Calculated properties

Task: estimate the LDA result for Si substituting for Bi in SrBi2Al2O7 in R32 (1 in 8) (remark: doubtful: it includes the strain energy of another functional's geometry).
Answer: substitution energy E$_{sub}$ -2.4 eV

Task: estimate the r2SCAN result for DyCuOSe in P4/nmm (remark: not the ground state).
Answer: magnetic moment per atom 1.2 μ_B/atom

Q: What does r2SCAN with HSE06 band edges give for Vac$_{S}$ in RbPt$_{2}$S$_{3}$ in R$\bar{3}$m?
A: The ZPL position for electron capture by a center of charge +1 is 1.60 eV, the d$_{FC}$ (electron capture, initial charge state +1) is 0.35 eV, the mean energy of the phonons coupled to electron capture by a center of charge +1 is 20 meV, the lower bound on the HR factor for electron capture at charge +1 is 17.5, the configuration-coordinate crossing-point barrier for electron capture by the +1 charge state is 1.12 eV and the emission maximum assuming radiative electron capture by a center of charge +1 is 1.25 eV.

Task: estimate the r2SCAN with spin–orbit coupling result for electrons in C4H7N8NaO3 in P-1.
Answer: Seebeck coefficient (1e+18 cm⁻³ doping, 600 K) -737 μV/K, Seebeck coefficient (1e+19 cm⁻³ doping, 600 K) -538 μV/K, Seebeck coefficient (1e+20 cm⁻³ doping, 600 K) -340 μV/K and Seebeck coefficient (1e+21 cm⁻³ doping, 600 K) -144 μV/K

Q: What does HSE06 give for Rb$_{2}$CrF$_{5}$ in Pnma?
A: The calculated bandgap is 5.8 eV.

Q: What does r2SCAN+rVV10 give for In$_{2}$TiTa$_{2}$Se$_{6}$ in C2/m?
A: The 450 nm reflectance is 31 %, the 550 nm reflectance is 38 %, the 633 nm reflectance is 42 % and the 650 nm reflectance is 42 %.

Q: What does r2SCAN+rVV10 with HSE06 band edges give for the P4/nmm BaZrN$_{2}$(001)/Fm$\bar{3}$m NaBr(100) heterointerface?
A: The valence band offset (BaZrN$_{2}$ relative to NaBr) is 2.33 eV and the conduction band offset (BaZrN$_{2}$ relative to NaBr) is -1.02 eV.

Q: What does r2SCAN-L give for BeZnGe$_{2}$As$_{4}$ in I$\bar{4}$?
A: The hole conductivity effective mass (directional harmonic mean) is 0.159 m_0.

Q: What does PBEsol give for YFeOSe2 in C2/m?
A: The formation enthalpy is -1.6 eV per atom.

Task: estimate the r2SCAN+rVV10 result for Sc$_{3}$SBr$_{4}$Cl$_{3}$ in P3m1.
Answer: energy above the convex hull 29 meV per atom, E$_{coh}$ 4.49 eV per atom and crystal density 3.33 g/cm^3

Q: What does r2SCAN give for Y$_{5}$Ge$_{3}$ in P6$_{3}$/mcm (T = 600 K)?
A: The median phonon MFP for thermal transport is 10 nm, the thermal-conductivity-weighted median phonon group velocity is 2.7 km s⁻¹ and the median τ of heat-carrying phonons is 3.8 ps.

Task: estimate the r2SCAN result for Ba4OF6 in P63mc.
Answer: mean Bader charge on barium atoms 1.65 e, mean Bader charge on oxygen atoms -1.40 e and mean Bader charge on fluorine atoms -0.86 e

Q: What does r2SCAN give for TlY(SeO4)2 in P-3m1?
A: The energy above the convex hull is 10 meV per atom, the E$_{coh}$ is 4.32 eV per atom, the crystal density is 4.36 g/cm^3 and the formation energy E$_{f}$ calculated with spin–orbit coupling (SOC) is -1.465 eV per atom.

Q: What does r2SCAN+rVV10 give for LiPbCl$_{3}$ in R3c?
A: The calculated bandgap is 4.3 eV.

Q: What does r2SCAN+rVV10 shifted to the HSE06 gap give for NaPdPaTe$_{3}$ in Cmcm?
A: The refractive index at 589 nm for light polarized along a is 3.81, the refractive index n$_{b}$ at 589 nm is 3.07 and the c-axis refractive index at 589 nm is 3.22.

Task: estimate the r2SCAN result for the (010) surface of orthorhombic CoTe2 in Pnnm (ending in Te over Co).
Answer: magnetization integrated within the sphere around each topmost Co atom 1.25 μB